Simulation summary

crystal & space group & case & functional & remark & result \\
\hline
calcium hydroxychloride (Ca(OH)Cl) & P6$_{3}$mc, no. 186 & substitutional manganese on the calcium site & r2SCAN with HSE06 band edges & - & zero-phonon line for electron capture in charge state +1 4.74 eV; Franck–Condon shift for electron capture at charge +1 1.54 eV; mean phonon energy ħω for electron capture at q = +1 57 meV; lower bound on the HR factor for electron capture at charge +1 26.9; classical energy barrier to non-radiative electron capture by the defect in charge state +1 1.66 eV; emission peak energy for radiative electron capture in charge state +1 3.20 eV \\
BiTa$_{7}$O$_{19}$ & P$\bar{6}$c2, no. 188 & substitutional nickel on the tantalum site, on the 2c lattice site with fractional coordinates 1/3, 2/3, 0 & r2SCAN with HSE06 band edges & further charges may be stable & zero-phonon line for electron capture in charge state -2 2.91 eV; Franck–Condon shift for electron capture at charge -2 0.93 eV; mean phonon energy ħω for electron capture at q = -2 74 meV; lower bound on the HR factor for electron capture at charge -2 12.7; classical energy barrier to non-radiative electron capture by the defect in charge state -2 1.04 eV; emission peak energy for radiative electron capture in charge state -2 1.97 eV \\
BABF (BaAl(BO$_{3}$)F$_{2}$) & P$\bar{6}$2c, no. 190 & substitutional beryllium on the boron site & r2SCAN with HSE06 band edges & further charges may be stable & zero-phonon line for electron capture in charge state 0 6.67 eV; Franck–Condon shift for electron capture at charge 0 1.40 eV; mean phonon energy ħω for electron capture at q = 0 64 meV; lower bound on the HR factor for electron capture at charge 0 21.9; classical energy barrier to non-radiative electron capture by the defect in charge state 0 4.96 eV; emission peak energy for radiative electron capture in charge state 0 5.27 eV \\
K$_{3}$Sm(PO$_{4}$)$_{2}$ & P2$_{1}$/m, no. 11 & oxygen-site vacancy, 2e (0.94, 0.25, 0.9) & r2SCAN with HSE06 band edges & further charges may be stable; By its imaginary polar vibration the perfect crystal would distort at 0 K, and these numbers are for the undistorted form & zero-phonon line for electron capture in charge state +1 4.13 eV; Franck–Condon shift for electron capture at charge +1 1.84 eV; mean phonon energy ħω for electron capture at q = +1 77 meV; lower bound on the HR factor for electron capture at charge +1 24.0; classical energy barrier to non-radiative electron capture by the defect in charge state +1 0.71 eV; emission peak energy for radiative electron capture in charge state +1 2.29 eV \\